Computed values

Compound  Space group  Method  Result
BeO(10-10) (P63mc)/AgInS2(110) (I-42d) stack  -  r²SCAN+rVV10 with HSE06 band edges  valence offset (film less substrate) -2.90 eV; conduction offset (film less substrate) 5.24 eV
FePt2O6  P-31m  r²SCAN  vibrational free energy (50 K) 70 meV/atom; vibrational free energy (100 K) 68 meV/atom; vibrational free energy (200 K) 60 meV/atom; vibrational free energy (298 K) 45 meV/atom; vibrational free energy (600 K) -37 meV/atom; vibrational free energy (1000 K) -200 meV/atom